Computed values

Crystal & Space group & System & Theory & Remark & Result \\
\hline
CaCrO$_{4}$ (110) with a Cr$_{3}$C (001) overlayer & - & - & r2SCAN+rVV10 & - & shortest distance across the interface 1.79 Å; interfacial dipole -0.84 eV \\
RuNi$_{4}$Al$_{5}$ & P4/mmm & +0.75% [001] uniaxial strain & SevenNet-l3i5 (machine-learned potential) & - & average volume per atom 12.5 Å³/atom \\
RbFeNbTe3 & P21/m & - & r2SCAN+rVV10 & - & magnetisation μ$_{0M}$ 0.13 T; degree of spin polarisation at the Fermi energy 48 % \\
Ba$_{2}$YMoO$_{6}$ & I4/mmm & - & r2SCAN+U & - & 2p orbital population per O atom (occupied states) 5.0; O 2p-band center vs. VBM (occupied states) -3.46 eV \\
Si & - & Au$_\text{Si}$-B$_\text{Si}$ pair & hybrid DFT (HSE06) & shallow levels aren't counted & highest stable q 1 e; lowest stable charge state q$_{min}$ -2 e \\
AcFeO$_{6}$Br & P312 & - & HSE12 & - & net magnetic moment μ 0.22 μB per atom \\
Ca$_{2}$AlVO$_{5}$ & Cm & - & r2SCAN+U & without LO-TO splitting & ω$_{max}$(Γ) 806 cm-1 \\
MgZnS$_{2}$ & I$\bar{4}$2d & - & DFT (r2SCAN) & signs depend on the cell's orientation & electro-optic tensor element r$_{41}$ -0.91 pm/V; electro-optic tensor element r$_{63}$ -0.85 pm/V \\
BaCa$_{3}$O$_{4}$ & Cmmm & - & TPSS & doubtful: it includes the strain energy of another functional's geometry & E$_{f}$ -2.82 eV/atom \\
C7H5Cl2N3 & P-1 & - & r2SCAN+rVV10 & - & electron effective mass m* 8.20 m₀ \\
Rb$_{2}$P$_{3}$ & Fmmm & - & r2SCAN+rVV10 & - & stiffness matrix element C$_{44}$ 8.8 GPa; stiffness matrix element C$_{55}$ 7.3 GPa; stiffness matrix element C$_{66}$ 13.7 GPa \\
Y$_{3}$PdGe$_{2}$ & Pnma & - & DFT (r2SCAN) & - & E$_{hull}$ 17 meV per atom; cohesion energy 5.03 eV/atom; crystal density 6.14 g/cc \\
Mg$_{2}$AgGe$_{2}$ & P4/mbm & - & DFT (r2SCAN) & - & density of states at the Fermi energy 0.29 per eV per atom \\
W$_{7}$Mo$_{4}$Tc$_{2}$Pb & Cmcm & - & r2SCAN+rVV10 & - & Wulff-shape surface energy Σγ_hkl A$_{hkl}$/ΣA_hkl 0.94 J/m^2; proportion of the equilibrium particle surface occupied by the dominant facet type 81 %; Wulff shape flatness 7.83; elongation of the Wulff shape 1.01; Wadell sphericity of the Wulff polyhedron 0.49; formation energy of a 5 nm nanoparticle 0.275 eV/atom \\
HfOsGe & P$\bar{6}$2m & - & DFT (r2SCAN) & - & reflectivity at 450 nm 48 %; reflectivity at 550 nm 47 %; reflectivity at 633 nm 40 %; reflectivity at 650 nm 39 % \\
NbOF3 & Cmcm & interstitial Nb & r2SCAN+rVV10 with HSE06 band edges & further charges may be stable & no. of unpaired electrons for defect charge +5 0.00; no. of unpaired electrons for defect charge +4 1 \\
Sn$_{5}$Te$_{6}$ & C2/m & - & DFT-PBEsol & - & Debye temperature from elastic constants 161.7 K \\
Sr$_{2}$GdBiO$_{6}$ & P2$_{1}$/c & - & DFT (r2SCAN) & - & F$_{vib}$(50 K) 51 meV per atom; F$_{vib}$(100 K) 48 meV per atom; F$_{vib}$(200 K) 35 meV per atom; F$_{vib}$(298 K) 13 meV per atom; F$_{vib}$(600 K) -94 meV per atom; F$_{vib}$(1000 K) -292 meV per atom \\
Tl$_{3}$UGe$_{2}$Se$_{6}$ & C2/m & - & r2SCAN+rVV10 & - & hole effective mass m$_{h}$* at 17° to the [10$\bar{1}$] axis 0.52 m₀; hole effective mass along the b axis 0.90 m₀; hole effective mass m$_{h}$* at 11° to the [101] axis 1.4 m₀ \\
TiFe$_{6}$Ge$_{6}$(0001) slab & P6/mmm & terminated by 2 Ge over Ge and, on the other side, terminated by Ge over 3 Fe & DFT (r2SCAN) & - & γ$_{avg}$ 1.28 J/m^2; mean tensile surface stress averaged over in-plane directions 2.7 N/m \\
Mn$_{7}$C$_{3}$ & Pnma & - & DFT (r2SCAN) & - & net magnetic moment μ 0.00 μB per atom \\
tetragonal rutile VO$_{2}$ & - & at a pressure of 2.5 GPa & MS-PBEl & - & electronic DOS in a window of about ±0.2 eV centered on the Fermi energy 0.426 states/eV per atom; DOS spin polarization near E$_{F}$ 100 %; max. atomic spin moment m$_{s}$ 1.134 Bohr magnetons \\
HfMn$_{6}$Sn$_{6}$ & P6/mmm & v$_\text{Mn}$[0] center, Mn-rich chemical potentials & DFT (r2SCAN) & - & energy of formation with atoms fixed at their unrelaxed positions 0.66 eV; change in total magnetic moment 3.3 Bohr magnetons \\
TaTi3Si4C8 & R3m & - & DFT (r2SCAN) & - & average volume per atom 11.9 Å³/atom \\
SrRuO3 & I4/mcm & +2% uniaxial strain along [001], other dimensions held & MACE-MPA-0 (machine-learned potential) & without LO-TO splitting & ω$_{max}$(Γ) 565 cm-1 \\
CsS$_{2}$IO$_{8}$ & C2/m & - & hybrid DFT (HSE06) & - & calculated energy gap 4.08 eV \\
ScZrPd$_{14}$ & P4/mmm & - & DFT (r2SCAN) & - & resistivity–mean free path product along the worst axis 14.9 ×10⁻¹⁶ Ω m² \\
AuInTe$_{2}$ & Pccm & - & hybrid DFT (HSE06) & - & calculated E$_{g}$^dir 1.49 eV; calculated band gap with SOC 0.82 eV; calculated direct gap E$_{g}$,dir with spin-orbit coupling included 1.25 eV \\
NaLiTiN$_{2}$ & C2/m & - & DFT (r2SCAN) & - & E$_{hull}$ 34 meV per atom; cohesion energy 4.44 eV/atom; crystal density 2.77 g/cc \\
BaMn2O4 & Pbcn & - & hybrid DFT (HSE06) & - & calculated energy gap 4.03 eV \\
BePo & F$\bar{4}$3m & - & full matrix elements in PBEsol, on HSE06's bands & - & mobility of holes computed using the full matrix elements 1300 cm²/Vs \\
NaBaOH & P4/nmm & - & rMGGAC & - & electron effective mass m* 0.54 m₀ \\